DFT results

| crystal | space group | system | method | remark | result | experiment |
|---|---|---|---|---|---|---|
| PbFCl-type lanthanum fluorosulfide | - | - | HSE06@PBE | - | calculated E_gap 2.49 eV | optical gap = 3.0 eV (tetragonal, PbFCl type, diffuse reflectance) |
| YAlSi | Cmcm | (110) surface, 3.7 Å film | DFT-LDA | - | calculated E_gap 0.00 eV | - |
| InAlSb2 | P-4m2 | on the lattice of GaAlSb2 | vdW-DF-cx | doubtful | conduction-band effective mass 0.26 m_0 | - |
| Hg3BeTe2Cl4 | P63mc | - | r²SCAN+rVV10 | - | volume per atom 30.1 Å³/atom | - |